[r2SCAN meta-GGA] WLa2N3 [C2/c, monoclinic]: volume of the conventional unit cell = 766.1 Å³, number of formula units Z = 8
[r2SCAN meta-GGA] Zn2Hg3Se2Te3 [R3m, rhombohedral]: volume of the conventional unit cell (hexagonal axes) = 907.9 Å³, number of formula units Z = 3, volume per atom = 30.26 Å³
[r2SCAN+rVV10] cubic Sn2K2O3: volume of the unit cell = 566.4 Å³, number of formula units Z = 4, volume per atom = 20.23 Å³
[DFT-LDA] Zn2Li2RbCsS4 [C2, monoclinic]: unit cell volume = 426.4 Å³, number of formula units Z = 2, volume per atom = 21.32 Å³
[PBE+D3(BJ)] Al4PSb3 [Pmm2, orthorhombic]: volume of the conventional unit cell = 214.0 Å³, number of formula units Z = 1
[GGA-PBE] C15 Pt2La: volume of the unit cell = 484.9 Å³, number of atoms in the cell = 24, volume per atom = 20.21 Å³
[rVV10] WZnS4 [P2/c, monoclinic]: unit-cell volume = 254.5 Å³, number of atoms in the cell = 12
[GGA-PBEsol] Li2RbF3 [I4/mmm, tetragonal]: unit cell volume = 145.7 Å³, number of atoms in the cell = 12, volume per atom = 12.14 Å³
[revPBE+D3(BJ)] PbCs2GeI6 [P4/m, tetragonal]: unit-cell volume (10 atoms) = 451.5 Å³
[GGA-PBEsol] ordered Ba0.5Sr0.5AuAs [I-4m2, tetragonal] (remark: doubtful: it relaxed to a cell whose proportions differ from the given one's by over 8%): volume of the unit cell = 308.1 Å³, number of atoms in the cell = 12
[r2SCAN meta-GGA] InGaSb [P63/mmc]: unit cell volume = 146.3 Å³, number of formula units Z = 2
[AM05] ZrTiO4 [F-43m]: cell volume = 656.5 Å³, number of atoms in the cell = 24